According to DFT-r2SCAN, Cu2InF8 (#97) has an ε2^inter(3 eV) of 0.60 and an ε2^inter(5 eV) of 1.9.

At the r²SCAN+rVV10 level, BaSrAu2Sb2 (P-3m1) shows an ε2^inter(3 eV) of 9.4 and an ε2^inter(5 eV) of 6.3.

According to DFT-r2SCAN, Pt3In2Sb (#63) has an ε2^inter(0.5 eV) of 92, an ε2^inter(0.75 eV) of 40, an ε2^inter(1 eV) of 30, an ε2^inter(1.25 eV) of 24, an ε2^inter(1.5 eV) of 16 and an ε2^inter(2 eV) of 12.

According to DFT-r2SCAN, PdGaGe (F-43m) has an ε2^inter(0.5 eV) of 24, an ε2^inter(0.75 eV) of 14, an ε2^inter(1 eV) of 13, an ε2^inter(1.25 eV) of 15, an ε2^inter(1.5 eV) of 15 and an ε2^inter(2 eV) of 19.

According to DFT-r2SCAN, BaAu2Ga3 (#12) has an ε2^inter(3 eV) of 11 and an ε2^inter(5 eV) of 5.2.

According to DFT-r2SCAN, LaCuZnSi2 (#119) has an ε2^inter(3 eV) of 17 and an ε2^inter(5 eV) of 8.6.

According to DFT-r2SCAN, Ni2BeSi2 (#164) has an ε2^inter(0.5 eV) of 17, an ε2^inter(0.75 eV) of 16, an ε2^inter(1 eV) of 13, an ε2^inter(1.25 eV) of 11, an ε2^inter(1.5 eV) of 11 and an ε2^inter(2 eV) of 12.

At the DFT-r2SCAN level, AgAu3Al2 (#12) shows an ε2^inter(3 eV) of 11 and an ε2^inter(5 eV) of 4.4.

At the DFT-r2SCAN level, BaPt4Ge4 (#87) shows an ε2^inter(3 eV) of 14 and an ε2^inter(5 eV) of 8.5.

According to DFT-r2SCAN, ordered YCuSn0.5Si0.5 (#187) has an ε2^inter(3 eV) of 8.7 and an ε2^inter(5 eV) of 10.

According to DFT-r2SCAN, Y5AlS4 (#87) has an ε2^inter(0.5 eV) of 33, an ε2^inter(0.75 eV) of 22, an ε2^inter(1 eV) of 13, an ε2^inter(1.25 eV) of 13, an ε2^inter(1.5 eV) of 13 and an ε2^inter(2 eV) of 9.2.

At the DFT-r2SCAN level, RhCu4Zn (C2/m) shows an ε2^inter(3 eV) of 11 and an ε2^inter(5 eV) of 6.6.

At the DFT-r2SCAN level, Pa7Tl (#225) shows an ε2^inter(0.5 eV) of 210, an ε2^inter(0.75 eV) of 78, an ε2^inter(1 eV) of 52, an ε2^inter(1.25 eV) of 47, an ε2^inter(1.5 eV) of 44 and an ε2^inter(2 eV) of 35.

At the DFT-r2SCAN level, Mg2ZnAl3 (#166) shows an ε2^inter(0.5 eV) of 104, an ε2^inter(0.75 eV) of 74, an ε2^inter(1 eV) of 53, an ε2^inter(1.25 eV) of 40, an ε2^inter(1.5 eV) of 36 and an ε2^inter(2 eV) of 27.

According to DFT-r2SCAN, SrMgAu4Zn2 (#166) has an ε2^inter(3 eV) of 9.3 and an ε2^inter(5 eV) of 3.5.

According to DFT-r2SCAN, VCoIrZn (F-43m) has an ε2^inter(3 eV) of 23 and an ε2^inter(5 eV) of 10.

According to DFT-r2SCAN, SrPd2P2 (#123) has an ε2^inter(3 eV) of 6.6 and an ε2^inter(5 eV) of 6.9.

At the DFT-r2SCAN level, Mg2Pd3As2 (C2/m) shows an ε2^inter(0.5 eV) of 44, an ε2^inter(0.75 eV) of 41, an ε2^inter(1 eV) of 30, an ε2^inter(1.25 eV) of 22, an ε2^inter(1.5 eV) of 18 and an ε2^inter(2 eV) of 14.

According to DFT-r2SCAN, W2FeB2 (#71) has an ε2^inter(3 eV) of 16 and an ε2^inter(5 eV) of 14.

At the DFT-r2SCAN level, ScRh5Ga4 (#123) shows an ε2^inter(3 eV) of 14 and an ε2^inter(5 eV) of 9.1.

According to DFT-r2SCAN, Sr3Pd2Au2Sn4 (#71) has an ε2^inter(3 eV) of 6.5 and an ε2^inter(5 eV) of 5.6.

At the DFT-r2SCAN level, Sc4AsSe3 (#139) shows an ε2^inter(3 eV) of 4.9 and an ε2^inter(5 eV) of 8.7.

According to DFT-r2SCAN, MgRh5Al6 (#71) has an ε2^inter(0.5 eV) of 52, an ε2^inter(0.75 eV) of 48, an ε2^inter(1 eV) of 45, an ε2^inter(1.25 eV) of 31, an ε2^inter(1.5 eV) of 18 and an ε2^inter(2 eV) of 9.7.

According to DFT-r2SCAN, Au3In2Ge (#36) has an ε2^inter(3 eV) of 6.7 and an ε2^inter(5 eV) of 3.7.